## ZrMo5 (Cmmm)
r2SCAN results
unit cell volume: 197.4 Å³
number of atoms in the cell: 12

## intermetallic Sc2Ag (I4/mmm, no. 139)
PBEsol results
unit cell volume (Z = 2): 126.4 Å³

## Zr3SiSe (Cmcm, no. 63)
PBEsol results
unit cell volume: 402.9 Å³
number of formula units Z: 4

## lithium protactinium oxide (LiPaO3) (R3c, no. 161)
r2SCAN results
unit-cell volume (hexagonal axes, Z = 6): 395.7 Å³
volume per atom: 13.19 Å³

## platinum gold telluride (Pt2AuTe3) (P-3m1, no. 164)
PBEsol results
unit cell volume (Z = 2): 272.1 Å³

## Ga2Ag2Te3Se (Fmm2, no. 42)
N12 results
unit cell volume: 921.3 Å³
number of atoms in the cell: 32
volume per atom: 28.79 Å³

## FeCaOS (P2_1, no. 4)
r²SCAN+rVV10 results
volume of the unit cell (Z = 2): 138.3 Å³
volume per atom: 17.29 Å³

## intermetallic MgZr4Cu (P4/mmm, no. 123)
MACE-MPA-0 (machine-learned potential) results
conventional cell volume (6 atoms): 128.0 Å³

## plutonium boride (PuB12) (Fm-3m, no. 225)
PBEsol results
cell volume: 408.0 Å³
number of formula units Z: 4

## CuPt-ordered AlGaAs2
WC results
unit cell volume (hexagonal axes, 12 atoms): 277.5 Å³

## magnesium copper nitride (MgCuN) (P4_2/mmc, no. 131)
MACE-MPA-0 (machine-learned potential) results
unit-cell volume: 76.08 Å³
number of atoms in the cell: 6

## BaW2O6 (Cmcm)
r²SCANh results
cell volume (36 atoms): 501.8 Å³

## In2GeTe4 (Cmc2_1, no. 36)
r²SCAN+rVV10 results
volume of the unit cell (28 atoms): 970.5 Å³

## BaTi2HfO6 (P4/mmm)
PBEsol results
unit cell volume (10 atoms): 116.2 Å³

## NaLiHSiB3O8 (P21/c)
BEEF-vdW results
cell volume V: 615.6 Å³
number of atoms in the cell: 60

## Ge3S4Se2 (P3m1, no. 156)
rVV10 results
cell volume (9 atoms): 193.7 Å³
volume per atom: 21.52 Å³

## cesium gallium telluride (CsGaTe2) (C2/c, no. 15)
PBEsol results
unit-cell volume (Z = 4): 626.5 Å³
volume per atom: 39.16 Å³

## ZrIrB4 (Pbam)
r2SCAN results
cell volume V: 232.3 Å³
number of atoms in the cell: 24
volume per atom: 9.680 Å³

## intermetallic Y2NiPdGa (Imm2, no. 44)
PET-OMat-S (machine-learned potential) results
cell volume: 197.9 Å³
number of atoms in the cell: 10
volume per atom: 19.79 Å³

## Sc2CuZn16 (R3m)
r2SCAN results
unit cell volume (hexagonal axes, Z = 3): 840.8 Å³

## intermetallic Zr2Co2Au (Immm, no. 71)
EAM (force field) results
remark: doubtful: it relaxed to a cell whose proportions differ from the given one's by over 8%
unit-cell volume: 171.1 Å³
number of atoms in the cell: 10

## SnGeS2Se2 (P2/m)
PBE+D3(BJ) results
unit cell volume: 135.9 Å³
number of formula units Z: 1
volume per atom: 22.65 Å³

## potassium nickel tin oxide (KNiSnO4) (Pnma, no. 62)
PBE+U results
cell volume V: 448.3 Å³
number of formula units Z: 4
volume per atom: 16.01 Å³

## magnesium cadmium mercury sulfide (Mg2Cd3Hg3S8) (P222, no. 16)
r2SCAN results
conventional cell volume: 399.0 Å³
number of formula units Z: 1